1. Nd₂AuZnSi₂ in P6̄m2, #187: HSEsol volume of the conventional unit cell (Z = 1) 133.3 Å³
2. TiIrRhZn in F4̄3m, #216: PET-OMat-S (machine-learned potential) volume of the conventional unit cell (16 atoms) 228.5 Å³
3. SrAu₄ZnIn in I4̄m2, #119: SevenNet-l3i5 (machine-learned potential) volume of the conventional unit cell 294.6 Å³, number of formula units Z 2, volume per atom 21.04 Å³
4. VNiP in P6̄2m, #189: r²SCAN volume of the conventional unit cell 105.0 Å³, number of formula units Z 3
5. La₄P₂O₃ in P6̄m2, #187: GGA-PBEsol volume of the conventional unit cell 191.4 Å³, number of atoms in the cell 9
6. Nb₃BS in Cmcm, #63: r2SCAN+rVV10 volume of the conventional unit cell 297.2 Å³, number of formula units Z 4
7. Au₄Ga₃P₃ in P3m1, #156: HSE06 volume of the conventional unit cell 188.1 Å³, number of atoms in the cell 10
8. HfZr₃O₈ in Pmm2, #25: GGA-PBE volume of the conventional unit cell 137.6 Å³, number of formula units Z 1, volume per atom 11.47 Å³
9. corundum-type Rh₂O₃: GGA-PBE volume of the conventional unit cell (hexagonal axes, Z = 6) 326.9 Å³, volume per atom 10.90 Å³
10. bcc Ta: EAM (force field) volume of the conventional unit cell 36.02 Å³, number of atoms in the cell 2, volume per atom 18.01 Å³
11. SrCuSn₂Ge in I4mm, #107: r²SCAN volume of the conventional unit cell 237.2 Å³, number of atoms in the cell 10
12. Sc₂SbTe in P4/mmm, #123: rSCAN volume of the conventional unit cell (Z = 1) 101.8 Å³, volume per atom 25.45 Å³
13. ZrBCl in P-3m1: optB86b-vdW volume of the conventional unit cell 93.18 Å³, number of atoms in the cell 6
14. PbAl₂TiO₆ in C2/c, #15: HSE06 volume of the conventional unit cell 536.8 Å³, number of atoms in the cell 40
15. Ac₂GaAlO₆ in Fm3̄m, #225: GGA-PBEsol volume of the conventional unit cell 469.2 Å³, number of formula units Z 4
16. Zr3Pt4Sb2As2 in I-42m: MACE-MPA-0 (machine-learned potential) volume of the conventional unit cell 489.2 Å³, number of formula units Z 2
17. BaAgSb in P63/mmc: PET-OMAD-S (machine-learned potential) volume of the conventional unit cell 182.7 Å³, number of formula units Z 2
18. Li2UO4 in Cmmm: r²SCAN volume of the conventional unit cell 179.0 Å³, number of formula units Z 2
19. Pb6GeSi5 in P3m1: PET-MAD-S 1.6 (machine-learned potential) volume of the conventional unit cell 364.0 Å³, number of formula units Z 1
20. CrRhSn₂ in R3̄m, #166: r²SCAN volume of the conventional unit cell (hexagonal axes) 2762 Å³, number of formula units Z 36, volume per atom 19.18 Å³
21. YAl₂Si₂ in P3̄m1, #164: r²SCAN volume of the conventional unit cell 100.1 Å³, number of atoms in the cell 5
22. Ba2Mg2Bi2O in P63/mmc: r²SCAN volume of the conventional unit cell 417.2 Å³, number of atoms in the cell 14
23. Sr₂AcPaAs₄ in P2/m, #10: r2SCAN+rVV10 volume of the conventional unit cell (Z = 1) 238.3 Å³
24. MoTi₂SSe₅ in P3m1, #156: rev-vdW-DF2 volume of the conventional unit cell 184.1 Å³, number of formula units Z 1
25. TaWNi₁₂Ga₂ in I4/mmm, #139: r²SCAN volume of the conventional unit cell (32 atoms) 366.2 Å³
26. YTaO4 in P-4m2: r²SCAN volume of the conventional unit cell 68.56 Å³, number of formula units Z 1
27. Na₂Li₂B₂O₅ in P1, #1: GGA-PBE volume of the conventional unit cell (Z = 2) 231.9 Å³
28. Ti₂AlAg in P4/mmm, #123: LDA volume of the conventional unit cell 61.88 Å³, number of atoms in the cell 4
29. Ti₂PdCu₂ in P4/nmm, #129: r²SCAN volume of the conventional unit cell 141.8 Å³, number of atoms in the cell 10
30. K₃NaGa₆ in I4mm, #107: PET-MAD-S 1.6 (machine-learned potential) volume of the conventional unit cell 522.3 Å³, number of formula units Z 2
31. SrYAgSe₃ in Cmcm, #63: r2SCAN+SOC volume of the conventional unit cell 618.7 Å³, number of atoms in the cell 24
32. PtPbSbO₆ in P312, #149: MACE-MPA-0 (machine-learned potential) volume of the conventional unit cell 132.9 Å³, number of formula units Z 1